DFT results

cubic ZrLu₃S₄ (Pm3̄m) was studied in GGA-PBEsol, where its unit-cell volume (Z = 1) equals 146.5 Å³.
Within r²SCAN, tetragonal Rh₂TbGe₂ (I4/mmm) is found to have a unit-cell volume (Z = 2) of 174.2 Å³.